Calculated properties

Compound	Symmetry	Functional	Result
HfIrSi	Pnma	PET-OMAD-S (machine-learned potential)	unit-cell volume (Z = 4) 186.1 Å³
monoclinic Zn4CdMgO6	Cm, #8	DFT-r2SCAN	unit cell volume 300.8 Å³; number of formula units Z 2; volume per atom 12.53 Å³
hexagonal GaPtHf	P-62c, #190	DFT-r2SCAN	unit cell volume (Z = 6) 309.6 Å³
monoclinic ordered ScIn0.5Ga0.5O3	Cm, #8	MACE-MPA-0 (machine-learned potential)	conventional cell volume 249.5 Å³; number of atoms in the cell 20
tetragonal SnIr12Ge3	P-42m, #111	DFT-r2SCAN	conventional cell volume 235.2 Å³; number of formula units Z 1
monoclinic PbK2SiTe4	C2/m, #12	PET-MAD-S 1.6 (machine-learned potential)	unit cell volume 537.4 Å³; number of atoms in the cell 16
wurtzite HgTe	-	DFT-PBEsol	unit cell volume (4 atoms) 138.0 Å³; volume per atom 34.51 Å³
In3AuP4	I-42m	r2SCAN+SOC	volume of the unit cell 392.3 Å³; number of formula units Z 2
trigonal ordered GaSe0.75S0.25	P3m1, #156	PET-MAD-S 1.6+D3(BJ) (machine-learned potential)	unit-cell volume (8 atoms) 189.1 Å³
W2SSe3	Pmc21	r2SCAN+D3(BJ)	cell volume 239.1 Å³; number of atoms in the cell 12
orthorhombic CdTmCsTe3	Cmcm, #63	BEEF-vdW	unit cell volume (Z = 4) 943.0 Å³
fcc Pd	-	DFT-r2SCAN	cell volume V (4 atoms) 59.85 Å³; volume per atom 14.96 Å³
orthorhombic Mn2La2O5	Pbam, #55	DFT-PBEsol	unit cell volume (18 atoms) 220.0 Å³
monoclinic Bi3Sb	Cm, #8	PET-OMat-S (machine-learned potential)	cell volume (8 atoms) 285.0 Å³
tetragonal Zn2Au4Ag	I4/mmm, #139	DFT-r2SCAN	volume of the unit cell 249.2 Å³; number of atoms in the cell 14; volume per atom 17.80 Å³
tetragonal ZrMg2Sc	P4/mmm, #123	DFT-r2SCAN	conventional cell volume (4 atoms) 90.04 Å³
trigonal Al3Ni2Rh	P-3m1, #164	DFT-HSE06	conventional cell volume 73.90 Å³; number of formula units Z 1
trigonal VTaC	P31m, #157	DFT-HSE06	cell volume V 109.7 Å³; number of atoms in the cell 9
monoclinic Ti5ZrN6	C2/m, #12	DFT-PBE	volume of the conventional unit cell (24 atoms) 241.7 Å³
monoclinic SnCdPb2Te4	P2/m, #10	SevenNet-0 (machine-learned potential)	volume of the conventional unit cell 263.8 Å³; number of atoms in the cell 8; volume per atom 32.98 Å³
monoclinic GeSnSSe	Cm, #8	DFT-PBEsol	unit cell volume 366.2 Å³; number of formula units Z 4
triclinic CuAl	P-1, #2	DFT-PBE	volume of the conventional unit cell 142.0 Å³; number of formula units Z 5; volume per atom 14.20 Å³
tetragonal AlAg2	P4/nmm, #129	PET-OMat-S (machine-learned potential)	conventional cell volume 103.5 Å³; number of atoms in the cell 6
cubic RhCr2	Fd-3m, #227	DFT (LDA)	volume of the unit cell (Z = 8) 281.7 Å³; volume per atom 11.74 Å³
Ag2PbGeCl6	R3	HISS	volume of the unit cell (hexagonal axes) 860.3 Å³; number of atoms in the cell 30; volume per atom 28.68 Å³
trigonal AgNaCl2	P3m1, #156	DFT-PBE	cell volume V (12 atoms) 271.7 Å³
rhombohedral YKCl2Br2	R3m, #160	DFT-r2SCAN	cell volume V (hexagonal axes) 549.3 Å³; number of atoms in the cell 18
orthorhombic Al4NPAs2	Pmm2, #25	DFT-PBEsol	cell volume V 147.5 Å³; number of formula units Z 1
Hf3Pt	Pm-3n	DFT-PBE	unit cell volume (8 atoms) 158.3 Å³
tetragonal PdSc2Mg2	I4/mmm, #139	DFT-r2SCAN	unit cell volume (10 atoms) 211.6 Å³
hexagonal GaN	P63/mmc, #194	r2SCAN+rVV10	volume of the conventional unit cell (4 atoms) 60.76 Å³
Lu2HfN3Br	R-3m	r2SCAN+rVV10	volume of the unit cell (hexagonal axes) 648.9 Å³; number of atoms in the cell 42